Simulation summary

intermetallic Ni6Ga2Al (C2/m, No. 12)
functional: HSE06 hybrid DFT
calculated E_gap: 0.00 eV

CdSiN2 (I-42d, No. 122), under 20 GPa
functional: vdW-DF
calculated E_gap: 2.25 eV

intermetallic Au4AgSn3 (Pmm2, No. 25), uniaxial strain ε = -1% along [001]
functional: TM
calculated E_gap: 0.00 eV

Na4MgGe2S6 (C2)
functional: HSE06 hybrid DFT
calculated E_gap: 3.63 eV